Simulation summary

NbSi<sub>3</sub>C<sub>2</sub>Ge<sub>2</sub> (#35)
functional: DFT (PBE)
cell volume (Z = 2): 253.5 Å³
volume per atom: 15.84 Å³

palladium vanadium telluride PdVTe<sub>4</sub> (#8)
functional: r2SCAN+rVV10
cell volume (Z = 2): 307.9 Å³

Cr2NiIn (P21/m)
functional: r2SCAN meta-GGA
cell volume (48 atoms): 704.2 Å³
volume per atom: 14.67 Å³

intermetallic LaZn<sub>5</sub> (#191)
functional: rSCAN
cell volume: 106.5 Å³
number of formula units Z: 1

NaSbBr<sub>4</sub> (#15)
functional: r2SCAN+rVV10
cell volume: 763.2 Å³
number of formula units Z: 4
volume per atom: 31.80 Å³

tellurium (#221)
functional: PBE+D3(BJ)
cell volume: 31.39 Å³
number of atoms in the cell: 1

Zr<sub>3</sub>V<sub>2</sub>Si<sub>3</sub>C (#193)
functional: r2SCAN meta-GGA
cell volume (18 atoms): 270.4 Å³

Ga<sub>2</sub>NP (#160)
functional: DFT (PBE)
cell volume (hexagonal axes, 12 atoms): 193.9 Å³
volume per atom: 16.16 Å³

In3Ga3Al2N8 (Cm)
functional: GFN1-xTB (tight binding)
cell volume: 459.3 Å³
number of formula units Z: 2

AlPSSe<sub>3</sub> (#1)
functional: HSE06 hybrid DFT
cell volume (Z = 1): 156.8 Å³

Pr3Nb2N6 (I4/mmm)
functional: r2SCAN meta-GGA
cell volume (Z = 2): 328.0 Å³
volume per atom: 14.91 Å³

lithium iron carbide LiFe<sub>3</sub>C (#221)
functional: r2SCAN meta-GGA
remark: doubtful
cell volume (Z = 1): 57.65 Å³

YInH<sub>6</sub>O<sub>6</sub> (#174)
functional: MACE-MPA-0 (machine-learned potential)
cell volume (Z = 1): 129.4 Å³

HfSeTe (#156)
functional: r2SCAN+D3(BJ)
cell volume: 84.12 Å³
number of formula units Z: 1
volume per atom: 28.04 Å³

intermetallic PtRhNiAl<sub>3</sub> (#99)
functional: HISS+SOC
cell volume: 77.68 Å³
number of formula units Z: 1

C10H4AgN2S8 (Pnnm, no. 58)
functional: r2SCAN+rVV10
cell volume (Z = 2): 726.0 Å³

zinc blende gallium(III) antimonide (#216)
functional: PET-OMat-S (machine-learned potential)
cell volume (Z = 4): 240.1 Å³

ordered NaLi<sub>2</sub>P<sub>0.5</sub>Sb<sub>0.5</sub> (#25)
functional: HISS+SOC
cell volume: 164.9 Å³
number of atoms in the cell: 8
volume per atom: 20.61 Å³

palladium cobalt silicide PdCoSi<sub>2</sub> (#26)
functional: DFT (PBE)
cell volume (Z = 2): 106.4 Å³

intermetallic NiAl<sub>6</sub> (#148)
functional: EAM (force field)
cell volume (hexagonal axes, 21 atoms): 312.8 Å³
volume per atom: 14.89 Å³

ordered Cs<sub>1.5</sub>Rb<sub>0.5</sub>Te<sub>0.5</sub>S<sub>0.5</sub>Se<sub>2</sub> (#8)
functional: MS0
cell volume (20 atoms): 795.7 Å³

zirconium molybdenum ruthenium nitride ZrMoRu<sub>2</sub>N<sub>2</sub> (#99)
functional: DFT-LDA
cell volume: 73.76 Å³
number of formula units Z: 1

intermetallic WRhPt (#44)
functional: PET-OMat-S (machine-learned potential)
cell volume: 90.16 Å³
number of atoms in the cell: 6

ordered Cs<sub>0.5</sub>Rb<sub>0.5</sub>CoBr<sub>4</sub> (#2)
functional: r2SCAN+U+rVV10
cell volume: 422.5 Å³
number of atoms in the cell: 12

zirconium manganese phosphide ZrMn<sub>2</sub>P<sub>2</sub> (#139)
functional: SevenNet-l3i5 (machine-learned potential)
remark: doubtful: it relaxed to a cell whose proportions differ from the given one's by over 8%
cell volume: 137.6 Å³
number of formula units Z: 2

fcc Ca (Fm-3m)
functional: SevenNet-l3i5 (machine-learned potential)
cell volume: 169.1 Å³
number of atoms in the cell: 4
volume per atom: 42.28 Å³

intermetallic Er<sub>2</sub>CrZn<sub>8</sub> (#123)
functional: DFT (PBE)
cell volume: 206.7 Å³
number of formula units Z: 1

alpha-quartz germanium oxide
functional: r2SCAN-L
cell volume (Z = 3): 121.2 Å³

thallium molybdenum oxide Tl<sub>6</sub>MoO<sub>12</sub> (#148)
functional: PET-OMAD-S (machine-learned potential)
cell volume (hexagonal axes, 57 atoms): 772.9 Å³

calcium copper phosphide CaCuP (#194)
functional: PBE0
cell volume: 111.2 Å³
number of atoms in the cell: 6

Cu<sub>3</sub>BS<sub>3</sub> (#36)
functional: r2SCANh
cell volume: 406.3 Å³
number of formula units Z: 4

indium gallium aluminum arsenide In<sub>2</sub>Ga<sub>3</sub>AlAs<sub>6</sub> (#1)
functional: r2SCAN+rVV10
cell volume (12 atoms): 291.1 Å³
volume per atom: 24.26 Å³